{"formula": "2 nm thick TiN with Cl-decorated Σ5(210) grain boundaries", "xc": "PBE with saddles", "log10 of the lifetime in hours": 19.8, "solution energy of copper [eV]": 1.90}
{"formula": "rhombohedral rubidium indium molybdate", "sg": "R3̄", "case": "temperature: 300", "xc": "Boltzmann equation in r2SCAN", "mean lattice thermal conductivity in r2SCAN at 300 K [W/(m K)]": 1.09}
{"formula": "hexagonal zinc(II) selenide", "xc": "PBE0@PBE", "calculated band gap [eV]": 3.15, "experimental value": "band gap = 2.8 eV (wurtzite)"}
{"formula": "tetragonal LiBSnO₄", "sg": "I4̄", "xc": "DFT-PBEsol", "elastic constant C33 [GPa]": 102.0, "elastic constant C44 [GPa]": 47.20, "Poisson's ratio (Hill average)": 0.287, "longitudinal speed of sound in a polycrystal [km/s]": 5.635, "transverse speed of sound in a polycrystal [km/s]": 3.081, "elastic Debye temperature [K]": 458.1}
{"formula": "triclinic Na₂Li₄Br₃Cl₃", "sg": "P1", "xc": "r2SCAN, for one domain at 0 K", "size of the longitudinal piezoelectric coefficient d along c [pC/N]": 61.9}
{"formula": "tetragonal SrPtHg₈", "sg": "P4/mmm", "xc": "DFT-r2SCAN", "density [g/cm³]": 12.77, "energy above competing phases [meV/atom]": 108, "cohesive energy [eV/atom]": 1.28, "states at Fermi level [per eV per atom]": 0.37}
{"formula": "trigonal Y₂NH₂", "sg": "P3̄m1", "xc": "DFT-PBE", "net magnetic moment [μB per atom]": 0.00}
{"formula": "triclinic Li₃CuNbO₅", "sg": "P1̄", "xc": "DFT-r2SCAN", "volume [Å³ per atom]": 9.3}
{"formula": "monoclinic LaP₃", "sg": "C2/m", "xc": "DFT-r2SCAN", "formation energy [eV per atom]": -0.85}
{"formula": "hexagonal InFeO₃", "sg": "P6₃/mmc", "case": "[0001], [112̄0] shear strain component = +5.4%", "xc": "PET-OMat-S (machine-learned potential)", "energy relative to the unstrained cell [meV/atom]": 8.777, "shear stress [GPa]": 4.268}
{"formula": "tetragonal Sn₂Si", "sg": "I4₁/amd", "xc": "GFN1-xTB (tight binding)", "energy of mixing from Sn and Si in the I41/amd structure [meV/atom]": -141.1}
{"formula": "rhombohedral CsNaO", "sg": "R3̄m", "xc": "rev-vdW-DF2", "volume [Å³ per atom]": 23.3}
{"formula": "CoFe", "case": "film, in (112̄0) orientation,, ca. 9 Å thick, outermost iron exchanged for manganese", "xc": "DFT-PBE", "remark": "doubtful: the cells may differ in a second way, such as a distortion that only some of them made, so their differences needn't come from the stated change", "work function [eV]": 3.83}
{"formula": "cubic phosphorus(V) chloride", "sg": "P4̄3m", "case": "compare: elements", "xc": "DFT (LDA)", "volume in LDA [Å³ per atom]": 27.64, "formation energy in LDA [eV per atom]": -0.808, "experimental value": "PCl5 (P4/n): formation enthalpy = -443.5 kJ/mol (298 K)"}
{"formula": "Na2O", "sg": "Fm-3m", "xc": "DFT-PBEsol", "lattice constant a [Å]": 5.540, "density [g/cm³]": 2.422, "mean distance to the nearest neighbour [Å]": 2.399, "mean distance from O to its 8 nearest neighbours [Å]": 2.399, "experimental value": "a = 5.56 Å (fcc, 298 K), density = 2.395 g/cm³"}
{"formula": "hexagonal Y₂BiSc₃O₉", "sg": "P6₃cm", "xc": "DFT-r2SCAN", "bulk modulus [GPa]": 153}